Simulation summary

GW (G₀W₀@r²SCAN) run on CaZnF4 (I41/a) finished: theoretical direct band gap = 9.90 eV, Z factor at the valence band edge = 0.81, renormalisation factor Z at the conduction-band minimum = 0.88, theoretical energy gap including spin-orbit interaction = 9.90 eV, theoretical min. direct gap (incl. SOC) = 9.90 eV
DFT (r2SCAN) run on monoclinic La-Co compound La₅Co₂(0 0 1) surface (C2/c), outermost layer Co, subsurface La finished: surface energy = 0.89 J/m^2
r²SCAN+rVV10 run on triclinic C₁₁H₁₂Cl₂N₆O (P1̄) finished: principal EFG component V_zz at the O site = -13.6 ×10²¹ V/m², asymmetry parameter of the electric field gradient at O = 0.57, magnitude of the O quadrupole coupling constant = 8.39 MHz, highest pure quadrupole resonance frequency of oxygen = 2.38 MHz
DFT (r2SCAN) run on tetragonal Ag₂TcF₆ (silver technetium fluoride) (P4₂/mnm) finished: magnetic moment per atom = 0.33 μ_B/atom
r²SCAN+U+rVV10 shifted to the HSE06 gap run on trigonal TlSnVI₆ (thallium tin vanadium iodide) (P312) finished: refractive index in the long-wavelength limit = 2.66, high-frequency dielectric constant = 7.07, refractive index at a wavelength of 589 nm = 2.43, optical anisotropy Δn in the long-wavelength limit = 0.165, birefringence at 589 nm = 0.015, absorption threshold for vertical transitions at α = 1 μm⁻¹ = 0.79 eV
DFT (r2SCAN) run on tetragonal BaIrGe₃ (barium iridium germanide) (I4mm) finished: per-atom electron population of the occupied Ge(4p) states = 2.8, occupied Ge 4p band center relative to the Fermi level = -3.09 eV
r²SCAN+rVV10 run on trigonal NaSc₂PS₂(0001) surface (P3̄m1) finished: surface energy = 0.80 J/m^2
DFT (PBEsol) run on orthorhombic Y-Ti-In compound Y₂TiIn₂ (Immm), on the lattice of Y2ScIn2 finished: theoretical energy gap = 0.00 eV
DFT (r2SCAN) run on rhombohedral Li₃Mg₅SnAs₃ (lithium magnesium tin arsenide) (R3m) finished: cell volume per atom = 21.2 Å³/atom
DFT (r2SCAN) run on Ti2VMoN2 (Imm2), -2% uniaxial strain along [001] finished: lowest q = 0 optical phonon frequency ν_opt (minus sign if imaginary) = 158.6 cm⁻¹
hybrid DFT (HSE06) run on rhombohedral Pb₂Hf₇O₁₆ (lead hafnium oxide) (R3̄), +1.8% shear strain between [1-100] and [0001] finished: theoretical energy gap = 4.51 eV
DFT (r2SCAN) run on triclinic LiTcO₄ (lithium technetium oxide) (P1̄) finished: average Li Bader charge = 0.92 e, average Tc Bader charge = 2.63 e, average O Bader charge = -0.89 e
DFT (r2SCAN) run on orthorhombic CaB₃O₅(OH) (Pna2₁) finished: distance to the convex hull = 0.0 meV per atom, cohesive energy E_c = 6.26 eV per atom, volumetric mass density = 2.74 g/cm³ [measured: CaB3O5(OH) (fabianite, P21/c): density = 2.788 g/cm³ (calculated from lattice constants, X-ray cell)]
DFT (r2SCAN) run on tetragonal GdCoSi (gadolinium cobalt silicide) (P4/nmm), (1 0 3) surface plane, outermost layer Gd₀.₅Si₀.₅ (out of GdCoSi), subsurface 0.5 Co (out of GdCoSi), GdCo₀.₅Si (out of GdCoSi), Gd₀.₅CoSi₀.₅ (out of GdCoSi) and GdCoSi finished: workfunction = 3.29 eV
DFT (r2SCAN) run on rhombohedral RbTi₂(PO₄)₃ (R3̄c) finished: Rb-projected mean phonon frequency = 83 cm⁻¹, Ti-projected mean phonon frequency = 324 cm⁻¹, P-projected mean phonon frequency = 642 cm⁻¹, O-projected mean phonon frequency = 502 cm⁻¹
DFT (r2SCAN) run on monoclinic Rb₂Na₂CmO₄ (C2/m) finished: distance to the convex hull = 4 meV per atom, cohesive energy E_c = 4.02 eV per atom, volumetric mass density = 5.27 g/cm³, net magnetic moment = 0.00 μB per formula unit, formation energy with SOC = -1.957 eV per atom
r²SCAN+U run on NH4FeBP2O8(OH) (P21/c) finished: per-atom electron population of the occupied B(2p) states = 1.1, mean energy of the filled boron 2p states measured from the valence band edge = -6.57 eV, per-atom electron population of the occupied P(3p) states = 1.1, mean energy of the filled phosphorus 3p states measured from the valence band edge = -5.23 eV, per-atom electron population of the occupied O(2p) states = 5.0, mean energy of the filled oxygen 2p states measured from the valence band edge = -3.01 eV
DFT (r2SCAN) run on orthorhombic Ce₂PaO₆ (cerium protactinium oxide) (Immm) finished: plasma energy ħω_p = 0.89 eV, Fermi-surface rms average of v_F = 0.88 ×10⁵ m/s, product of resistivity and mean free path = 57.3 ×10⁻¹⁶ Ω m², lowest plasma frequency ω_p = 0.26 eV, maximum Drude plasma frequency = 1.38 eV, product of bulk resistivity and mean free path (ρ_0λ) along the optimal axis = 23.8 ×10⁻¹⁶ Ω m²
DFT (r2SCAN) run on hexagonal TiCo₆Ge₆ (titanium cobalt germanide) (P6/mmm) finished: E_f = -0.16 eV per atom
r²SCAN+rVV10 run on C14H10O4N2 (P-1) finished: average Bader volume of C = 9.3 Å^3, average Bader volume of H = 5.2 Å^3, average Bader volume of O = 16.3 Å^3, average Bader volume of N = 14.4 Å^3
DFT (r2SCAN) run on monoclinic La₆CO₃N₂ (C2/m) finished: C11 = 219 GPa, C12 = 76.3 GPa, C13 = 76.1 GPa, C22 = 218 GPa, C23 = 89.7 GPa, C33 = 206 GPa
DFT (r2SCAN) run on tetragonal Fe-Ni-In compound FeNi₉In₂ (P4/mmm) finished: magnetic moment per atom = 0.61 μ_B/atom
DFT (PBEsol) run on tetragonal Sr₄GeS₅ (I4), at 2 GPa finished: static ε_r = 28.3
hybrid DFT (HSE06) run on wurtzite ZnO (P63mc), Ag on Zn's site next to N on O's site finished: metastable (+/2+) thermodynamic transition level above the valence band edge = 1.29 eV, metastable (+/2+) thermodynamic transition level below the conduction band edge = 1.24 eV, metastable (0/+) thermodynamic transition level above the valence band edge = 0.62 eV, metastable (0/+) thermodynamic transition level below the conduction band edge = 1.92 eV